Task: estimate the r²SCAN result for V4WCr [P4/mmm, no. 123].
Answer: theoretical band gap 0.00 eV

Q: What does HSE06 give for C15H12N2OS [P-1, no. 2]?
A: The theoretical band gap is 3.59 eV.

Task: estimate the GGA-PBEsol result for the (100) surface of Na3TaS4 [I-42m] (15.4 Å film).
Answer: theoretical band gap 1.86 eV

Task: estimate the LDA result for Mg2Mn3O8 [P63mc, no. 186].
Answer: theoretical band gap 0.28 eV